Simulation summary

amorphous Hf92Si8 oxide by r²SCAN+rVV10 (remark: a learned potential made the glass; this method failed its lab check; its conductivities tend to be low) → Allen-Feldman thermal conductivity at room temperature 0.799 W/(m K), α(300 K) 0.323 mm²/s
amorphous Ge35Sb24Te29S12 by r²SCAN+rVV10 (remark: a learned potential made the glass; this method failed its lab check; its conductivities tend to be low) → Allen-Feldman thermal conductivity at room temperature 0.156 W/(m K), α(300 K) 0.117 mm²/s
amorphous silicon calcium oxynitride (Ca/(Si+Ca) = 0.37, N/(N+O) = 0.52) by r²SCAN+rVV10 (remark: a learned potential made the glass; this method failed its lab check; its conductivities tend to be low) → Allen-Feldman thermal conductivity at room temperature 0.924 W/(m K), α(300 K) 0.448 mm²/s
amorphous Hf0.44Y0.35Ti0.21O1.82 by r²SCAN+rVV10 (remark: a learned potential made the glass; this method failed its lab check; its conductivities tend to be low) → Allen-Feldman thermal conductivity at room temperature 0.866 W/(m K), α(300 K) 0.344 mm²/s
amorphous La0.59Hf0.31Pb0.05Te0.05O1.66 by r²SCAN+rVV10 (remark: a learned potential made the glass; this method failed its lab check; its conductivities tend to be low) → Allen-Feldman thermal conductivity at room temperature 0.696 W/(m K), α(300 K) 0.322 mm²/s
amorphous In0.75Zn0.13Ge0.12O1.5 by r²SCAN+rVV10 (remark: a learned potential made the glass; this method failed its lab check; its conductivities tend to be low) → Allen-Feldman thermal conductivity at room temperature 0.746 W/(m K), α(300 K) 0.301 mm²/s
amorphous Sn0.71Si0.29O2 by r²SCAN+rVV10 (remark: a learned potential made the glass; this method failed its lab check; its conductivities tend to be low) → Allen-Feldman thermal conductivity at room temperature 0.636 W/(m K), α(300 K) 0.288 mm²/s
amorphous Hf67Si18Bi15 oxide by r²SCAN+rVV10 (remark: a learned potential made the glass; this method failed its lab check; its conductivities tend to be low) → Allen-Feldman thermal conductivity at room temperature 0.663 W/(m K), α(300 K) 0.288 mm²/s